First-principles data

[r2SCAN meta-GGA] LaYPtCu [Amm2]: ħω_p = 4.09 eV, rms Fermi velocity ⟨v_F²⟩^(1/2) = 4.45 ×10⁵ m/s, ρ·λ = 14.4 ×10⁻¹⁶ Ω m², ωp,min = 3.34 eV, maximum plasma frequency = 4.47 eV, ρ0λ along the best axis = 12.4 ×10⁻¹⁶ Ω m²
[SCAN0] orthorhombic Sc2Te3 [Fddd, #70]: calculated min. direct gap = 1.503 eV
[GGA-PBEsol] tetragonal MgY2 [P4/mmm, #123]: atomic volume = 28.1 Å3/atom
[r2SCAN meta-GGA] trigonal CdHgZn2S4 [P3m1, #156]: lowest zone-centre optic mode frequency (negative when imaginary) = 23.81 cm⁻¹, average κL at 300 K = 2.358 W/mK, phonon thermal conductivity κph in the plane normal to c at 300 K = 2.979 W/mK, isotopically pure lattice thermal conductivity κ_pure at 300 K, averaged over x, y and z = 2.402 W/mK
[GGA-PBEsol] monoclinic Ba2LuScAu2Te6 [C2/m, #12]: calculated bandgap = 0.25 eV
[TPSS] rutile VO2 [P42/mnm, #136] (remark: doubtful: it includes the strain energy of another functional's geometry): energy relative to the fluorite phase = -270.4 meV/atom
[r2SCAN meta-GGA] trigonal Ca3Cu2Ni2As4 [P-3m1, #164], neutral antisite copper on the arsenic sublattice (4-fold site), 33-site supercell, all Δμ = 0 relative to the elemental phases: formation energy E_f = 2.70 eV
[r2SCAN meta-GGA] monoclinic Sr5IrAg [C2/c, #15]: average net Bader charge per Sr atom = 1.02 e, average net Bader charge per Ir atom = -2.99 e, average net Bader charge per Ag atom = -2.12 e